formula	space group	functional	remark	total spin moment per formula unit [μB]
CrFePd8Au2	Fmmm	v2-sregTM	not the ground state	7.25
Ca3MgCdO5	I4mm	DFT-r2SCAN	-	0.00
Eu$_4$La$_3$Pt$_4$Ni$_{12}$	I$\bar{4}$2m, tetragonal	PBE+U	another spin order may be lower	27.55
NaAlO$_2$	Pna2$_1$, orthorhombic	r²SCAN+rVV10	-	0.00